Computed values

At the DFT-r2SCAN level, the (001) surface of HfZrAgH3 (space group P4/nmm, tetragonal) shows a surface energy γ of 1.28 J/m^2.
According to HSE06+SOC, Al0.4375Ga0.5625N/In0.3125Al0.25Ga0.4375N on GaN(10−10) (remark: this method failed a lab check: barrier for holes) has a hole barrier from Al0.4375Ga0.5625N into In0.3125Al0.25Ga0.4375N of -0.317 eV.
According to DFT-r2SCAN, Sc6SbP2Se3 (space group C2/m, monoclinic) has an average volume of scandium atoms by Bader partitioning of 11.3 Å^3, an average volume of antimony atoms by Bader partitioning of 34.3 Å^3, an average volume of phosphorus atoms by Bader partitioning of 28.4 Å^3 and an average volume of selenium atoms by Bader partitioning of 30.1 Å^3.
According to r2SCAN+SOC, FeNi6Pt2 (space group C2/m, monoclinic) has a spin-only saturation magnetization μ₀M_s of 0.88 T.
At the DFT-PBEsol level, SrSnSO6 (space group P312) shows a lowest zone-centre optic mode frequency (negative when imaginary) of 123.6 1/cm, an average electronic part of the relative permittivity of 3.542, a long-wavelength index of refraction (isotropic average) of 1.882 and a birefringence Δn (ne − no) of -0.195.
According to rev-vdW-DF2, V2AlC MAX phase (space group P63/mmc, hexagonal) (remark: without LO-TO splitting) has a maximum zone-center phonon frequency (no LO-TO splitting) of 704 1/cm.
At the DFT-r2SCAN level, Sc4N2S3 (space group C2/m) (at 300 K) shows a median phonon group velocity (heat-carrying modes, κ_max direction) of 2.8 km/s and a median heat-carrier lifetime in the most thermally conductive direction of 7.1 ps.
At the r2SCAN+SOC level, C18H16CuNa2O16 (space group P-1, triclinic) shows a m_orb(Cu) for M ∥ [1 −0.01 0.27] of 0.023 μ_B and a m_orb(Cu) for M ∥ [−0.68 0.18 1] of 0.023 μ_B.